compound & space group & method & volume scaling exponent of the magnetic moment & incompressibility K [GPa] \\
\hline
Gd$_{2}$SiO$_{5}$ & C2/c & r2SCAN & 0.01 & 85.0 \\